Simulation summary

formula, space group, method, result
Cd₃Te₂Se, "Cmc2₁, no. 36", TM, volume of the conventional unit cell 775.8 Å³; number of atoms in the cell 24
Mo₂In₃Sb, "Fmm2, no. 42", SOGGA11, volume of the conventional unit cell 522.9 Å³; number of atoms in the cell 24
BaCu₂Se₂, "I4/mmm, no. 139", GGA-PBE, volume of the conventional unit cell (Z = 2) 218.8 Å³
Fe₅CoPdPt₃, "Pmm2, no. 25", GGA-PBEsol, unit cell volume (Z = 1) 129.0 Å³